Calculated properties

Q: What does PET-OMAD-S (machine-learned potential) give for monoclinic Pb2CdSnSe4 in P2/m?
A: The unit cell volume (Z = 1) is 210.0 Å³ and the volume per atom is 26.24 Å³.

Q: What does PBEsol give for Ti5NbRu6 in Immm?
A: The unit cell volume (Z = 2) is 344.7 Å³ and the volume per atom is 14.36 Å³.

Q: What does SCAN give for rock-salt TaC in Fm-3m?
A: The unit cell volume is 87.68 Å³, the number of atoms in the cell is 8 and the volume per atom is 10.96 Å³.

Q: What does PBEsol give for cubic Pb6SiO8 in F-43m?
A: The volume of the unit cell (60 atoms) is 1182 Å³.

Q: What does MACE-MPA-0+D3(BJ) (machine-learned potential) give for Ti2Sn3S7Se3 in P3m1?
A: The unit cell volume (Z = 1) is 328.2 Å³.

Task: estimate the PBEsol result for LaAlGa2O6 in R3.
Answer: conventional cell volume (hexagonal axes, Z = 3) 324.2 Å³

Task: estimate the PBEsol result for tetragonal GeSb2Te4 (GST124) in I-4m2.
Answer: cell volume 430.0 Å³ and number of atoms in the cell 14

Q: What does MACE-MPA-0 (machine-learned potential) give for Rh3P2 in P-4m2?
A: The conventional cell volume is 72.28 Å³ and the number of atoms in the cell is 5.

Q: What does r2SCAN give for orthorhombic Sc2AuZn3 in Pmm2?
A: The conventional cell volume (Z = 1) is 105.4 Å³.

Q: What does AM05 give for trigonal CoNi2In3 in P-3m1?
A: The conventional cell volume is 88.59 Å³ and the number of atoms in the cell is 6.

Task: estimate the r2SCAN result for orthorhombic La5Bi in Cmmm.
Answer: conventional cell volume 416.8 Å³ and number of atoms in the cell 12

Task: estimate the r²SCAN+rVV10 result for monoclinic La6BiAs5 in C2/m.
Answer: cell volume 733.0 Å³ and number of formula units Z 2

Task: estimate the PET-OMat-S (machine-learned potential) result for trigonal Cr4MoCAs4 in P3m1.
Answer: cell volume V 132.3 Å³ and number of atoms in the cell 10

Task: estimate the r2SCAN result for orthorhombic Ca2NiCu2 in Cmcm.
Answer: volume of the conventional unit cell 405.0 Å³ and number of atoms in the cell 20

Q: What does HSE06+D3(BJ) give for tetragonal O (oxygen) in I4/mmm?
A: The unit-cell volume (4 atoms) is 43.72 Å³.

Q: What does r2SCAN give for rhombohedral Ta3Cd2C2 in R-3m?
A: The volume of the conventional unit cell (hexagonal axes) is 314.8 Å³, the number of formula units Z is 3 and the volume per atom is 14.99 Å³.